{"compound": "NbV2RuO8", "space_group": "Cmmm", "method": "DFT (PBEsol)", "volume of the unit cell [Å³]": 245.1, "number of atoms in the cell": 24}
{"compound": "ZrTe2O6", "space_group": "P2_1", "method": "r2SCAN meta-GGA", "cell volume [Å³]": 294.8, "number of formula units Z": 2, "volume per atom [Å³]": 16.38}
{"compound": "RuNi5Ti6", "space_group": "C2/m", "method": "r2SCAN meta-GGA", "cell volume [Å³]": 325.7, "number of atoms in the cell": 24}
{"compound": "ZnHgSSe", "space_group": "R3m", "method": "DFT (PBEsol)", "cell volume (hexagonal axes) [Å³]": 285.7, "number of atoms in the cell": 12, "volume per atom [Å³]": 23.81}
{"compound": "RuGe", "space_group": "Pm-3m", "method": "PET-OMat-S (machine-learned potential)", "volume of the conventional unit cell [Å³]": 27.97, "number of atoms in the cell": 2, "volume per atom [Å³]": 13.98}
{"compound": "Sn2PtSr", "space_group": "P2_1/m", "method": "r2SCAN meta-GGA", "volume of the unit cell [Å³]": 210.1, "number of formula units Z": 2, "volume per atom [Å³]": 26.26}
{"compound": "SrZnC2N4", "space_group": "Ccce", "method": "HSEsol", "unit cell volume [Å³]": 399.4, "number of atoms in the cell": 32}
{"compound": "ZnLiNa2Cl5", "space_group": "Cmc2_1", "method": "r2SCAN meta-GGA", "unit-cell volume [Å³]": 779.8, "number of formula units Z": 4}
{"compound": "Os2La5O12", "space_group": "C2/m", "method": "r2SCAN meta-GGA", "conventional cell volume [Å³]": 576.5, "number of atoms in the cell": 38}
{"compound": "C15 Cr2Ti", "method": "PET-OMAD-S (machine-learned potential)", "volume of the conventional unit cell (Z = 8) [Å³]": 311.3}
{"compound": "Sc4SiSe2S", "space_group": "Fmmm", "method": "PET-MAD-S 1.6 (machine-learned potential)", "unit-cell volume [Å³]": 636.7, "number of atoms in the cell": 32}
{"compound": "Ni6MnTa", "space_group": "P4/mmm", "method": "BEEF-vdW", "cell volume V [Å³]": 96.64, "number of atoms in the cell": 8, "volume per atom [Å³]": 12.08}
{"compound": "CrAl6Lu17O36", "space_group": "P1", "method": "r2SCAN meta-GGA", "unit-cell volume (60 atoms) [Å³]": 732.0, "volume per atom [Å³]": 12.20}
{"compound": "LiRb2Cs3Sb2", "space_group": "R-3m", "method": "rev-vdW-DF2", "unit cell volume (hexagonal axes, 24 atoms) [Å³]": 1062}
{"compound": "PtNiY2Sb2", "space_group": "P-4m2", "method": "DFT (PBE)", "cell volume V [Å³]": 137.3, "number of atoms in the cell": 6}
{"compound": "shandite-type Tl2Ni3S2", "method": "DFT (PBE)", "volume of the conventional unit cell (hexagonal axes, 21 atoms) [Å³]": 380.1}
{"compound": "Ba2OHI", "space_group": "C2/m", "method": "MACE-MPA-0 (machine-learned potential)", "unit cell volume [Å³]": 596.8, "number of formula units Z": 4, "volume per atom [Å³]": 29.84}
{"compound": "Cd2SeTe", "space_group": "Pmc2_1", "method": "DFT (PBEsol)", "volume of the unit cell [Å³]": 248.4, "number of atoms in the cell": 8}
{"compound": "GaAlNi12Ti2", "space_group": "I4/mmm", "method": "HSE06 hybrid DFT", "unit cell volume [Å³]": 357.0, "number of formula units Z": 2, "volume per atom [Å³]": 11.16}
{"compound": "ilmenite SnCdO3", "space_group": "R-3", "method": "HSE06+D3", "cell volume (hexagonal axes, 30 atoms) [Å³]": 380.4}
{"compound": "TlVO5Se", "space_group": "Pna2_1", "method": "r2SCAN meta-GGA", "unit-cell volume [Å³]": 490.2, "number of atoms in the cell": 32}
{"compound": "W2V", "space_group": "C2/m", "method": "PET-OMat-S (machine-learned potential)", "conventional cell volume [Å³]": 182.8, "number of atoms in the cell": 12}
{"compound": "Ga4GeAs2S", "space_group": "I-42m", "method": "r²SCAN+rVV10", "volume of the unit cell (16 atoms) [Å³]": 354.7}
{"compound": "NiCo3Ti2Si4", "space_group": "C222", "method": "DFT (PBEsol)", "unit cell volume [Å³]": 249.8, "number of atoms in the cell": 20}